Calculations on Au$_7$In$_2$Sb$_2$Sn [C2/m] with DFT (r2SCAN) yield a 5d-projected local density of states at the Fermi level per eV per gold atom of 0.084, a 5s-projected local density of states at the Fermi level per eV per indium atom of 0.089, a 5p-projected local density of states at the Fermi level per eV per indium atom of 0.31, a 5s-projected local density of states at the Fermi level per eV per tin atom of 0.084, a 5p-projected local density of states at the Fermi level per eV per tin atom of 0.61 and a 5s-projected local density of states at the Fermi level per eV per antimony atom of 0.033.